First-principles data

DFT (PBEsol) gives Sc$_{4}$SbTe$_{3}$ (space group Cmmm, no. 65) a unit cell volume (16 atoms) of 392.9 Å³.

r2SCAN+rVV10 predicts that Ba$_{2}$In$_{2}$Sb$_{2}$P (space group P$\bar{1}$, no. 2) has a unit cell volume (7 atoms) of 219.7 Å³.

RPBE gives SrBi$_{2}$Nb$_{2}$O$_{9}$ (strontium bismuth niobate) (space group Cmc2$_{1}$, no. 36) a unit cell volume (56 atoms) of 852.9 Å³ and a volume per atom of 15.23 Å³.

r2SCAN+rVV10 gives ZnB2Se4 (space group I-42m) a unit cell volume of 257.7 Å³ and a number of atoms in the cell of 14.

DFT (PBEsol) predicts that Nb$_{2}$Te$_{2}$Se (space group C2/m, no. 12) has a unit cell volume of 442.0 Å³, a number of atoms in the cell of 20 and a volume per atom of 22.10 Å³.

r2SCAN meta-GGA predicts that Li$_{2}$MoTe$_{3}$ (space group Cm, no. 8) has a unit cell volume (Z = 12) of 1729 Å³.

r2SCAN meta-GGA predicts that Ga$_{7}$P$_{6}$Sb (space group R3m, no. 160) has a unit cell volume (hexagonal axes, Z = 3) of 897.6 Å³.

PET-OMAD-S (machine-learned potential) predicts that rhombohedral yttrium oxyfluoride (space group R$\bar{3}$m, no. 166) has a unit cell volume (hexagonal axes) of 231.9 Å³ and a number of formula units Z of 6.

PET-OMat-S (machine-learned potential) predicts that Sr$_{2}$Au$_{3}$Sn (space group R$\bar{3}$m, no. 166) has a unit cell volume (hexagonal axes, 18 atoms) of 448.2 Å³.

r2SCANh gives double perovskite barium gadolinium niobate (space group I4/m, no. 87) a unit cell volume (20 atoms) of 305.8 Å³ and a volume per atom of 15.29 Å³.

r2SCAN meta-GGA gives tetragonal LiZnVO4 (space group No. 91) a unit cell volume (Z = 4) of 280.8 Å³.

r2SCAN+rVV10 gives BaSiO$_{3}$ (barium metasilicate) (space group P2$_{1}$/c, no. 14) a unit cell volume (40 atoms) of 608.0 Å³.

r2SCAN meta-GGA gives Pt$_{31}$ZrS$_{32}$ (space group Imm2, no. 44) a unit cell volume (Z = 2) of 2408 Å³.

DFT (PBEsol) gives scheelite-type silver perrhenate a unit cell volume (Z = 4) of 322.9 Å³.

r2SCAN+rVV10 gives Hg4ZnTe5 (space group R3m) a unit cell volume (hexagonal axes) of 1002 Å³ and a number of atoms in the cell of 30.

HSE06 hybrid DFT gives NaAg3HfS4 (space group P-42m) a unit cell volume of 230.8 Å³ and a number of atoms in the cell of 9.